Computed values

LC-ωPBE predicts that rhombohedral NaLi2MoF6 (R-3, no. 148) has a total magnetic moment per atom of 0.3 μB/atom.
PBEsol+DMFT predicts that orthorhombic TiWN2 (Pmm2, no. 25) has a long-time d-shell moment in the paramagnet (maximum over sites) of 0.025 Bohr magnetons, a maximum instantaneous local moment of a d shell of 1.434 Bohr magnetons and a m*/m_band of 1.065.
r²SCAN predicts that orthorhombic Sc2ZnB2 (Cmmm, no. 65) has an electric field gradient (EFG) Vzz at scandium nuclei of -0.92 ×10²¹ V/m², a η of the EFG at Sc of 0.31, a magnitude of the Sc quadrupole coupling constant of 4.88 MHz, a highest nuclear quadrupole resonance frequency of scandium of 1.03 MHz, an electric field gradient (EFG) Vzz at zinc nuclei of -1.39 ×10²¹ V/m² and a η of the EFG at Zn of 0.13.
r²SCAN gives orthorhombic dichromium carbide (Cr2C) (Pnnm, no. 58) (remark: The state that began with all its spins parallel has lost its moments, and lies 76 meV per spin above this order in r2SCAN, which is far less than parallel spins do in the model. So its spins don't follow the model, and none of these values can be relied on) a Néel transition temperature of 1070 K, a magnetic ordering temperature in the mean-field approximation of 1520 K, a Weiss temperature of -1450 K, a spin-wave bandwidth of 449 meV, a fastest spin-wave speed of 110 km/s and a magnon velocity (minimum) of 73 km/s.
r²SCAN + spin-orbit coupling gives triclinic ZnAl2Se3S (P1, no. 1) a valence-band spin splitting of 0.00 meV, a linear-in-k valence-band spin-splitting parameter of 0.19 eV Å, a spin splitting of the conduction band of 0.00 meV and a CB spin-splitting coefficient α of 0.07 eV Å.
r²SCAN gives orthorhombic In3RhGa2 (Immm, no. 71) an electronic DOS in a window of about ±0.2 eV centered on the Fermi energy of 0.394 states/eV per atom.
r²SCAN predicts that Ba2AgAu6 (P2/m) has an atomic volume of 25 Å³/atom.
r²SCAN gives In3AsSb2 (P-3m1) (P-3m1 order with 33% unlike pairs) a lattice constant a of 4.166 angstrom, a unit-cell edge length c of 10.57 angstrom, a crystal density of 6.928 g cm⁻³ and a mean nearest-neighbour distance of 2.939 angstrom.
HSE06 gives monoclinic LiY2AgS4 (P2/m, no. 10) a calculated band-gap energy of 2.7 eV.
r²SCAN gives tetragonal In2Sn (I4/mmm, no. 139) a shear modulus μ of 4.7 GPa, a Young's modulus E of 13.5 GPa, a ν of 0.45, a crystal density of 7.20 g cm⁻³, a bulk modulus −V(∂P/∂V) of 42.5 GPa and an elastic anisotropy (universal index) of 5.2.
HSE06 predicts that rhombohedral molybdenum dioxide (MoO2) (R3m, no. 160) has a calculated monolayer energy gap of 1.46 eV.
HSE06 predicts that the tetragonal LaUAs2 (110) surface (P4/mmm, no. 123) (8.8 Å thick film) has a total magnetic moment per atom of 0.7 μB/atom.
r²SCAN predicts that monoclinic MnNi2Pd6 (C2/m, no. 12) has a C11 of 253 GPa, a C12 of 148 GPa, a C13 of 106 GPa, a C22 of 217 GPa, a C23 of 131 GPa and a C33 of 269 GPa.
r²SCAN predicts that Chevrel phase CaMo6S8 has an EPC constant λ of 1.85, a relative contribution of the three lowest phonon branches to λ of 16 %, a SC transition temperature (Tc) of 24 K, an anisotropic superconducting transition temperature of 24 K, a Tc^McMillan of 21 K and a Tc^AD of 24 K. As measured, CaMo6S8 (R-3) has a superconducting temperature of 8 K (Chevrel phase).
SevenNet-0 (machine-learned potential) gives CoMn2TaO6 (P1) a lowest q = 0 optical phonon frequency ν_opt (minus sign if imaginary) of 99.85 cm⁻¹.
r²SCAN+U predicts that triclinic Ba2NiTe4O10Cl2 (P-1, no. 2) (for T = 300 K) has a grain-interior phonon thermal conductivity parallel to a at 100 nm grain size of 1.5 W/m·K, a lattice thermal conductivity along the b axis within a single 100 nm grain of 1.1 W/m·K and a lattice thermal conductivity along the c axis within a single 100 nm grain of 1.7 W/m·K.
r²SCAN gives O on N's site next to P on Si's site in beta-Si3N4 (P63/m) a lowest total energy found for defects 3.38 Å apart minus that of the nearest pair in the +2 charge state of -0.79 eV and a lowest total energy found for defects 3.91 Å apart minus that of the nearest pair in the +2 charge state of -0.80 eV.
r²SCAN predicts that monoclinic BaCu3Zn9 (C2/m, no. 12) has an atomic volume of 16 Å³/atom.
r²SCAN+rVV10 gives glassy Ge0.1As0.4Te0.5 (remark: a learned potential made the glass; its conductivities tend to be high) a κ_min (Cahill-Pohl, 300 K) of 0.26 W/m·K, a high-temperature limit of the Cahill-Pohl minimum thermal conductivity of 0.26 W/m·K, a longitudinal wave velocity of 2.29 km/s and a transverse sound velocity vt of 1.22 km/s.
WC gives trigonal SrCaPd2Ga2 (P-3m1, no. 164) an atomic volume of 22 Å³/atom.
r²SCAN predicts that trigonal Y2CF2 (P-3m1, no. 164) has a me* (∥ ab) of 0.50 mₑ and an electron m* (∥ c) of 0.94 mₑ.
r²SCAN and r²SCAN+rVV10 predicts that hexagonal tungsten diselenide (WSe2) (P-6m2, no. 187) has a maximum Pockels coefficient r_max of 0.46 pm/V, a maximum n³r of 22.1 pm/V and a largest n³r divided by the dielectric constant along the field of 1.77 pm/V.
r²SCAN predicts that tetragonal Hf2Ru3Ga (P4/mmm, no. 123) has a real part of the dielectric function at 633 nm of 14 and an ε2 at 633 nm of 17.
r²SCAN+rVV10 gives La2YSb3 (Immm) an atomic volume of 33 Å³/atom.
GGA-PBEsol predicts that tetragonal SrRhIrGe2 (I-4m2, no. 119) (+1.5% isotropic strain within the (110) plane) has an electronic DOS in a window of about ±0.2 eV centered on the Fermi energy of 0.283 states/eV per atom, an elastic strain energy of 5.191 meV atom⁻¹ and a mean biaxial stress (tension positive) of 3.003 GPa.
HSE06 gives Si on Ga's site next to Te on P's site in zinc-blende GaP (F-43m) a binding energy Eb for Si(Ga)[+] + Te(P)[+] -> (Si(Ga)–Te(P))[2+] (energy released on pairing) of -0.55 eV and a binding energy Eb for Si(Ga)[+] + Te(P)[+] + 2 e⁻ -> (Si(Ga)–Te(P))[0] (energy released on pairing) of 0.97 eV.
r²SCAN+rVV10 shifted to the HSE06 gap gives trigonal TlAgReCl6 (P-31c, no. 163) a calculated offset of the absorption onset above the band gap of 0.13 eV, a direct absorption onset at α = 10 μm⁻¹ of 2.87 eV, a direct optical absorption coefficient α at λ = 589 nm of 0.00 per μm and a η_max of an ideal 0.5 μm thick solar cell (direct transitions only) of 8.0 %.
r²SCAN gives monoclinic AgSbSO2F6 (P21/c, no. 14) an E_hull of 1 meV atom⁻¹, a cohesive energy (E_coh) of 3.67 eV/atom, a crystal density of 4.03 g cm⁻³ and a formation energy with SOC of -1.907 eV/atom.
r²SCAN with HSE06 band edges gives boron incorporated on the silicon sublattice (B(Si)) in orthorhombic dibarium silicide (Ba2Si) (Pnma, no. 62) (in the growth environment that most promotes this defect) (remark: further charges may be stable) a formation energy for EF in the middle of the band gap of 1.78 eV.
PET-OMat-S (machine-learned potential) gives B4 magnesium selenide (-4.5% isotropic strain within the (10-10) plane) a lowest q = 0 optical phonon frequency ν_opt (minus sign if imaginary) of 52.41 cm⁻¹.
r²SCAN predicts that orthorhombic manganese mononitride (MnN) (Pmmn, no. 59) has a NN Mn–N separation of 1.85 angstrom.
MACE-MPA-0 (machine-learned potential) predicts that rhombohedral tristrontium aluminate (Sr3Al2O6) (R-3c, no. 167) has a lowest q = 0 optical phonon frequency ν_opt (minus sign if imaginary) of 52.83 cm⁻¹.